Calculated properties

Compound & Space group & Case & Method & Result \\
\hline
RhMnAsO & No. 59 & parallel spins & LDA & largest atomic spin magnetic moment 2.722 Bohr magnetons \\
CoAuNa$_{2}$O$_{4}$ & No. 8 & +1.5% biaxial strain parallel to (100), zero out-of-plane strain & OFR2 & largest atomic spin magnetic moment 1.565 Bohr magnetons \\
alpha-O & C2/m & -4.5% biaxial strain in the (100) plane & LDA & largest atomic spin magnetic moment 0.805 Bohr magnetons; strain-induced change in total energy 2.912 meV per atom; mean biaxial stress (tension positive) -0.836 GPa \\
CuFeSr$_{2}$O$_{4}$ & No. 12 & at a pressure of 3 GPa & r2SCAN & largest atomic spin magnetic moment 2.589 Bohr magnetons \\